DFT results

Ziman's formula (on r2SCAN's electron-phonon coupling, with PBEsol's spin-orbit correction) run on ScHfGaGe3 (scandium hafnium gallium germanide) in Amm2 finished: phonon-limited temperature coefficient of resistivity α (300 K) = 0.361 % per K